MACE-MPA-0 (machine-learned potential) gives the (001) orthorhombic Sc3Se surface (Cmcm) (12.7 Å film) an E_surf of 1.39 J/m2.

r²SCAN+rVV10 predicts that the (210) tetragonal Mg4MnSeTe4 surface (I-4) (terminated by Mg over Mg2MnTe4Se) has an E_surf of 0.50 J/m2.

DFT (LDA) gives the (001) orthorhombic cesium permanganate surface (7.9 Å film) (remark: doubtful: it includes the strain energy of another functional's geometry) an E_surf of 0.16 J/m2.

DFT (r2SCAN) predicts that the (100) tetragonal BaFeLaO4 surface (I4mm) (7.5 Å film) has an E_surf of 0.90 J/m2.

DFT (r2SCAN) predicts that the (101) tetragonal HgK2O4Si surface (I-4) (remark: perhaps lowered by a distortion) has an E_surf of 0.45 J/m2.

r²SCAN+rVV10 gives the (0001) anti-CdCl2-type diyttrium carbide surface (terminated by Y over C) an E_surf of 0.98 J/m2.

DFT (r2SCAN) predicts that the (10-1) monoclinic Ga16PdSe16Sr7Te16 surface (P2) has an E_surf of 0.25 J/m2.

r²SCAN+U predicts that the (011) surface of ZnFe2(AsO4)2(OH)2 (P21/c) (ending in 0.5 H (out of OH) over half a plane of O, half a plane of Zn, half a plane of O, OH0.5 (out of OH), FeO, H, O, O, As, O, O, O, Fe and O) has an E_surf of 0.67 J/m2.

DFT (r2SCAN) gives the (20-1) B-gadolinium oxide surface (terminated by O over O and 2 Gd) an E_surf of 0.88 J/m2.

DFT (r2SCAN) predicts that the (100) tetragonal CaGa2In2 surface (I4/mmm) (9.1 Å film) has an E_surf of 0.56 J/m2.

DFT (r2SCAN) predicts that the (001) surface of Ag2InGaTe2Se2 (C2) has an E_surf of 0.52 J/m2.

DFT (r2SCAN) gives the (30-31) hexagonal AlHf6PtSb surface (P-6) an E_surf of 2.02 J/m2.